Rh3VS4 [P-43m] | r2SCAN | total magnetic moment per formula unit 0.00 μB
Rh3Zn [I4/mmm] | r2SCAN | magnetic moment per formula unit 0.00 μB